Crystal, Space group, Case, Method, Remark, Result
Hf3ZrN, Pm-3m, -, r²SCAN, -, Re(ε) at 633 nm -1.6; imaginary permittivity ε″ at 633 nm 20
orthorhombic Cu2MgSiSe2S2, "Fmm2, No. 42", n-type conduction, r²SCAN with spin–orbit coupling, -, largest ratio of power factor to scattering time at 300 K 8.8 ×10¹⁰ W/(m K² s); largest ratio of power factor to scattering time at 600 K 30 ×10¹⁰ W/(m K² s); largest ratio of power factor to scattering time at 900 K 54 ×10¹⁰ W/(m K² s)
rhombohedral Na2TlPuF6, "R3, No. 146", -, r²SCAN shifted to the HSE06 gap, -, static index of refraction (electronic only) 1.55; ε∞ 2.41; refractive index at 589 nm 1.57; zero-frequency electronic birefringence Δn(0) 0.009; birefringence value (Δn) at λ = 589 nm 0.009; νd 55
tetragonal NbTiSi, "I4/mmm, No. 139", -, PET-MAD-S 1.6 (machine-learned potential), -, lowest zone-center optical phonon frequency (negative if imaginary) 129.0 cm^-1
cubic Ba2InSbO6, "Fm-3m, No. 225", -, r²SCAN, -, bulk elastic modulus 149 GPa
AuInSnS3, Cmcm, -, r²SCAN with spin–orbit coupling, "The undoped crystal's own electrons and holes change the coefficient by 10 μV/K or more up to 10¹⁸ per cm³ at 900 K, and the second set's often at heavier doping and lower temperature too. Those values hang on the gap, and on giving electrons and holes the same relaxation time. r2SCAN usually makes a gap too narrow. HSE06 gives these bands a gap of 1.26 eV", "thermopower S (undoped, b direction, 600 K) 349 uV/K; thermopower S (undoped, b direction, 900 K) 220 uV/K; undoped c-axis Seebeck coefficient at 900 K -163 uV/K"
hexagonal Sr3(BO3)P, "P6_3/mmc, No. 194", -, r²SCAN, -, bulk elastic modulus 61 GPa
monoclinic Pd8Pt2Te, "C2/m, No. 12", -, r²SCAN, -, imaginary part of the interband dielectric function at 3 eV 10; imaginary part of the interband dielectric function at 5 eV 5.0
ScB12, Fm-3m, -, r²SCAN, -, elastic stiffness constant C11 415 GPa; elastic stiffness constant C12 129 GPa; elastic stiffness constant C44 254 GPa
hexagonal SrHgPb, "P6_3mc, No. 186", "neutral vacant lead site, Pb-rich", r²SCAN, -, unrelaxed E_form 1.40 eV
hexagonal Lu3Zn4Si2, "P-62m, No. 189", -, r²SCAN+SOC, -, density of electronic states g(E) within roughly 0.2 eV on either side of the Fermi level 0.333 states/eV per atom
triclinic C26H16N8O2, "P-1, No. 2", -, r²SCAN+rVV10, -, bulk elastic modulus 14 GPa
tetragonal AgCuHgPbSe4, "I-4, No. 82", -, PET-OMAD-S (machine-learned potential), "metallic, and in good metals electrons carry most of the heat; the lattice part leaves out scattering by electrons, so may be too high", "lowest zone-center optical phonon frequency (negative if imaginary) 28.22 cm^-1; lattice thermal conductivity at 300 K, averaged over x, y and z 0.909 W m⁻¹ K⁻¹; phonon thermal conductivity perpendicular to the c-axis at 300 K 0.960 W m⁻¹ K⁻¹; lattice thermal conductivity κL along c at 300 K 0.808 W m⁻¹ K⁻¹; direction-averaged lattice contribution to the thermal conductivity at 300 K with every element isotopically pure 0.911 W m⁻¹ K⁻¹"
orthorhombic Hf3AuC, "Cmcm, No. 63", -, r²SCAN, -, elastic stiffness constant C44 90.1 GPa; elastic stiffness constant C55 97.9 GPa; elastic stiffness constant C66 86.4 GPa
trigonal Mg3Cd3Se4Te2, "P3m1, No. 156", "arsenic-for-tellurium substitution (next to 4 Cd), 1 in 8", r²SCAN+D3(BJ), "doubtful: the moment doesn't fit the electron count, so bands are partly filled on this k-mesh", calculated widest band gap in the vicinity of the Fermi level 0.963 eV; calculated energy of the lowest unoccupied state relative to the highest occupied state 0.000 eV
orthorhombic Mg8B5N10I, "Imma, No. 74", "beryllium-for-boron substitution, site 8h at 0 0.11 0.1", r²SCAN with HSE06 band edges, further charges may be stable, emission FWHM at 300 K for electron capture in charge state 0 0.50 eV